formula, space group, functional, result
La5Cu2Sn, I4/mcm, r2SCAN meta-GGA, average QTAIM atomic volume of La 28.2 Å^3; average QTAIM atomic volume of Cu 26.9 Å^3; average QTAIM atomic volume of Sn 41.9 Å^3
La2NiIrGa, P4/nmm, r2SCAN meta-GGA, average QTAIM atomic volume of La 23.6 Å^3; average QTAIM atomic volume of Ni 15.4 Å^3; average QTAIM atomic volume of Ir 32.9 Å^3; average QTAIM atomic volume of Ga 22.4 Å^3
YAg3Zn, P2_1/m, r2SCAN meta-GGA, average QTAIM atomic volume of Y 16.7 Å^3; average QTAIM atomic volume of Ag 21.1 Å^3; average QTAIM atomic volume of Zn 17.0 Å^3
Zr3PdCu2Al3, P-62m, r2SCAN meta-GGA, average QTAIM atomic volume of Zr 15.2 Å^3; average QTAIM atomic volume of Pd 28.6 Å^3; average QTAIM atomic volume of Cu 22.5 Å^3; average QTAIM atomic volume of Al 11.0 Å^3
AgGaSiSe4, I-4, r2SCAN+rVV10, average QTAIM atomic volume of Ag 22.4 Å^3; average QTAIM atomic volume of Ga 14.6 Å^3; average QTAIM atomic volume of Si 8.8 Å^3; average QTAIM atomic volume of Se 32.1 Å^3
Sr2FeRhO6, R-3, r2SCAN+U, average QTAIM atomic volume of Sr 15.5 Å^3; average QTAIM atomic volume of Fe 7.2 Å^3; average QTAIM atomic volume of Rh 9.8 Å^3; average QTAIM atomic volume of O 12.1 Å^3
Rb2K6Au2O, P-31m, r2SCAN meta-GGA, average QTAIM atomic volume of Rb 91.3 Å^3; average QTAIM atomic volume of K 29.9 Å^3; average QTAIM atomic volume of Au 64.1 Å^3; average QTAIM atomic volume of O 23.6 Å^3
Rb3CeP2S8, P2_1, r2SCAN+rVV10, average QTAIM atomic volume of Rb 27.8 Å^3; average QTAIM atomic volume of Ce 20.0 Å^3; average QTAIM atomic volume of P 9.8 Å^3; average QTAIM atomic volume of S 31.5 Å^3
K2HgBrCl3, R-3m, r2SCAN+rVV10, average QTAIM atomic volume of K 21.2 Å^3; average QTAIM atomic volume of Hg 25.5 Å^3; average QTAIM atomic volume of Br 44.1 Å^3; average QTAIM atomic volume of Cl 37.8 Å^3
Li2LaPuSe4, P2/m, r2SCAN+rVV10, average QTAIM atomic volume of Li 4.2 Å^3; average QTAIM atomic volume of La 21.4 Å^3; average QTAIM atomic volume of Pu 21.4 Å^3; average QTAIM atomic volume of Se 36.8 Å^3
Tm5Re2O12, C2/m, r2SCAN meta-GGA, average QTAIM atomic volume of Tm 12.3 Å^3; average QTAIM atomic volume of Re 10.1 Å^3; average QTAIM atomic volume of O 13.0 Å^3
Ho3NTe3, P2_1/c, r2SCAN+rVV10, average QTAIM atomic volume of Ho 16.7 Å^3; average QTAIM atomic volume of N 16.1 Å^3; average QTAIM atomic volume of Te 42.0 Å^3